Simulation summary

Tl3U3TiS8 (R-3m) by hybrid DFT (HSE06) → theoretical spin-resolved band gap (one channel) 2.89 eV
Na3Cd2RuO6 (C2/m) by DFT (r2SCAN) → average spin moment per Ru atom including induced moments 2.91 μ_B
a-B10Co85Ga5 by DFT (r2SCAN) (remark: a learned potential made the glass; some cells are partly ordered) → phonon heat capacity Cv(100 K) in the harmonic approximation 0.231 J/g·K, phonon heat capacity Cv(150 K) in the harmonic approximation 0.317 J/g·K, phonon heat capacity Cv(200 K) in the harmonic approximation 0.363 J/g·K, phonon heat capacity Cv(250 K) in the harmonic approximation 0.391 J/g·K, phonon heat capacity Cv(300 K) in the harmonic approximation 0.408 J/g·K, phonon heat capacity Cv(400 K) in the harmonic approximation 0.427 J/g·K
Y5NbN6 (C2/m) by DFT (r2SCAN) → theoretical E_gap 0.00 eV
Hf9W4Se (P63/mmc) by DFT (r2SCAN) → average Hf Bader charge 0.87 e, average W Bader charge -1.54 e, average Se Bader charge -1.68 e
HfZr4 (Immm) by PET-MAD-S 1.6 (machine-learned potential) → average volume per atom 23.1 Å^3/atom
Sc2Ni4AlSi3 (P-4m2), on the lattice of Y2Ni4AlSi3 by DFT (r2SCAN) → D(E) averaged from about 0.2 eV below to about 0.2 eV above EF 0.539 states/eV per atom
TiRhPtAu (I-4m2) by DFT (r2SCAN) → ε2^inter(0.5 eV) 38, ε2^inter(0.75 eV) 31, ε2^inter(1 eV) 38, ε2^inter(1.25 eV) 31, ε2^inter(1.5 eV) 26, ε2^inter(2 eV) 31
SrAg2Al2 (P4/nmm), (110) surface, 8.8 Å film by HSE12s → work function Φ 3.70 eV
BaAg2SnSe4 (I222), electrons by HSE06+SOC → (PF/τ)_max (300 K) 7.7 ×10¹⁰ W/(m K² s), (PF/τ)_max (600 K) 14 ×10¹⁰ W/(m K² s), (PF/τ)_max (900 K) 19 ×10¹⁰ W/(m K² s)
marcasite LiO2 by DFT (r2SCAN) → ρ_calc 2.41 g/cm3, energy above the lowest-energy combination of other phases 40 meV/atom, cohesive energy of the solid 3.41 eV atom⁻¹
C (Fd-3m), Mg substitutional by DD-RSH-CAM → zero-phonon line for hole capture in charge state -2 3.20 eV, average phonon energy for hole capture in charge state -2 141 meV
Sn2Pb2SeTe3 (R3m) by hybrid DFT (HSE06) → theoretical E_gap 0.52 eV
TiS2 (P63mc) by r2SCAN+rVV10 → n-type DOS effective mass 4.6 m0, effective DOS Nc (T = 300 K) 2.5e+20 cm⁻³, splitting between the lowest and second-lowest conduction bands 0.00 eV, hole effective mass mh* 0.26 m0, valence-band density-of-states effective mass 0.75 m0, 300 K effective density of valence-band states NV 1.6e+19 cm⁻³
RbAuH2I4 (I222) by MACE-MPA-0 (machine-learned potential) → min. optical phonon freq. at Γ (imag. as negative) -40.73 cm^-1
GeSi5C2 (Pmm2), +3.6% uniaxial strain along [100], other dimensions held by hybrid DFT (HSE06) (remark: doubtful) → theoretical E_gap 0.21 eV